Computed values

Task: estimate the HSE06 result for the HfCu₂Sr₂S₅(311̄) surface (space group C2/m, monoclinic) (Cu termination above SrS, from the bulk band edges).
Answer: conduction band minimum below the vacuum level 3.40 eV

Q: What does HSE06 give for the (010) surface of Bi3InS6 (space group Cmc21) (ending in 2 S over S and 3 Bi, from the bulk band edges)?
A: The conduction band minimum below the vacuum level is 4.50 eV.

Q: What does r²SCAN+D3(BJ) give for the SnCuAg₂Se₄(100) surface (space group I4̄, tetragonal) (11.7 Å film)?
A: The conduction band minimum below the vacuum level is 5.21 eV.

Task: estimate the r2SCAN result for the MgCu₂SiSeS₃(111) surface (space group Cm, monoclinic) (Cu termination above S, from the bulk band edges).
Answer: conduction band minimum below the vacuum level 3.42 eV

Task: estimate the r2SCAN result for the Cd₃Mg₂STe₄(010) surface (space group Cm, monoclinic) (6.7 Å film).
Answer: conduction band minimum below the vacuum level 3.43 eV

Q: What does HSE06 give for the In₂CdGeAs₄(110) surface (space group I4̄2m, tetragonal) (CdGeAs₂ termination above As, from the bulk band edges)?
A: The conduction band minimum below the vacuum level is 4.80 eV.

Q: What does HLE16 give for the Lu₂Ge₂O₇(110) surface (space group C2/m, monoclinic) (10.7 Å film)?
A: The conduction band minimum below the vacuum level is 3.45 eV.

Task: estimate the HSE06 result for the Fe₄BaO₇(101̄1) surface (space group P6₃/m, hexagonal) (a half-occupied layer of O termination above Ba (out of BaO₂), 2 O (out of BaO₂), Fe, Fe, O, a half-occupied layer of O and Fe, from the bulk band edges).
Answer: conduction band minimum below the vacuum level 3.18 eV

Q: What does HSE06 give for the MoZnO₄(001) surface (space group P1̄, triclinic) (3 O termination above Zn, from the bulk band edges)?
A: The conduction band minimum below the vacuum level is 3.77 eV.

Q: What does r2SCAN give for the BeZnSe₂(100) surface (space group P4̄m2, tetragonal) (BeSe termination above ZnSe, from the bulk band edges)?
A: The conduction band minimum below the vacuum level is 3.02 eV.

Task: estimate the r²SCAN+U result for the CrScSr₃O₆(101̄1) surface (space group R3̄c, rhombohedral) (a half-occupied layer of Cr termination above O, from the bulk band edges).
Answer: conduction band minimum below the vacuum level 0.58 eV

Task: estimate the r2SCAN result for the HfCa₆O₈(100) surface (space group Fm3̄m, cubic) (O termination above Ca₄O₂, from the bulk band edges).
Answer: conduction band minimum below the vacuum level 0.09 eV

Task: estimate the PBEsol+U result for the AlVO₃(100) surface (space group P2₁/m, monoclinic) (4.9 Å film) (remark: not the ground state).
Answer: conduction band minimum below the vacuum level 4.08 eV

Q: What does HSE06 give for the (110) surface of Zn2Ni3O8 (space group C2/m) (ending in O over O and Zn, from the bulk band edges)?
A: The conduction band minimum below the vacuum level is 5.91 eV.

Task: estimate the HSE06 result for the AgMo₃O₁₄P₂(101̄) surface (space group P2₁/m, monoclinic) (O termination above MoO₃, from the bulk band edges).
Answer: conduction band minimum below the vacuum level 5.12 eV

Task: estimate the HSE06 result for the AlMg₂CuSe₄(101) surface (space group I4̄2m, tetragonal) (a half-occupied layer of Cu termination above Se, from the bulk band edges).
Answer: conduction band minimum below the vacuum level 3.40 eV

Task: estimate the HSE06 result for the C₆H₆CdN₁₀O₂S(101) surface (space group P1̄, triclinic) (2 O (out of C₂H₂O₂N) termination above S (out of NS), N (out of NS), N, HN₂, C₂H₂N (out of C₂H₂O₂N) and CHN, from the bulk band edges).
Answer: conduction band minimum below the vacuum level 3.05 eV

Q: What does r2SCAN give for the (100) surface of half-Heusler TiPtSn (space group F-43m) (ending in TiSn over Pt, from the bulk band edges)?
A: The conduction band minimum below the vacuum level is 3.56 eV.

Task: estimate the r2SCAN result for the In₃Ru(111) surface (space group P4₂/mnm, tetragonal) (In termination above 2 In, from the bulk band edges).
Answer: conduction band minimum below the vacuum level 4.01 eV

Task: estimate the BLYP result for the ordered PbS₀.₇₅Se₀.₂₅(010) surface (space group P2₁/m, monoclinic) (10.5 Å film).
Answer: conduction band minimum below the vacuum level 3.48 eV

Task: estimate the r²SCAN+rVV10 result for the GaSiSe(0001) surface (space group R3̄m, rhombohedral) (Se termination above Ga, from the bulk band edges).
Answer: conduction band minimum below the vacuum level 3.99 eV

Q: What does HSE06 give for the low-cristobalite GaPO₄(001) surface (a half-occupied layer of Ga termination above O, from the bulk band edges)?
A: The conduction band minimum below the vacuum level is 3.08 eV.

Q: What does HSE06 give for the Li₄SeO₅(110) surface (space group C2/c, monoclinic) (Li termination above O, from the bulk band edges)?
A: The conduction band minimum below the vacuum level is 2.07 eV.

Task: estimate the HISS result for the (110) surface of AgAlO2 (space group I-42d) (5.2 Å film).
Answer: conduction band minimum below the vacuum level 3.46 eV

Task: estimate the r2SCAN result for the Al₂GaN₃(100) surface (space group I4̄m2, tetragonal) (7.8 Å film).
Answer: conduction band minimum below the vacuum level 3.20 eV

Task: estimate the HSEsol result for the Cu₂MgSe₂(112̄0) surface (space group R3̄m, rhombohedral) (11.7 Å film).
Answer: conduction band minimum below the vacuum level 4.04 eV

Task: estimate the vdW-DF3-opt2 result for an atomically thin sheet of TiP₂O₆F₂ (space group P3̄, trigonal) (1 layer).
Answer: conduction band minimum below the vacuum level 5.47 eV

Task: estimate the HSE06 result for the Zn₂La₂SbAsO₂(001) surface (space group P4mm, tetragonal) (a half-occupied layer of Sb termination above La, from the bulk band edges).
Answer: conduction band minimum below the vacuum level 4.34 eV

Task: estimate the r²SCAN+D4 result for the Hg₂AgBSe₄(100) surface (space group I4̄, tetragonal) (8.6 Å film).
Answer: conduction band minimum below the vacuum level 4.24 eV

Task: estimate the HSE06 result for the (001) surface of Fe2(SeO4)3 (space group P21/c) (ending in O over O and 2 O, from the bulk band edges).
Answer: conduction band minimum below the vacuum level 6.08 eV

Task: estimate the r2SCAN result for the CaHOF(100) surface (space group Pmn2₁, orthorhombic) (8.8 Å film).
Answer: conduction band minimum below the vacuum level 0.96 eV

Task: estimate the optPBE-vdW result for the AlInCu₂Te₄(100) surface (space group I4̄2m, tetragonal) (12.2 Å film).
Answer: conduction band minimum below the vacuum level 3.97 eV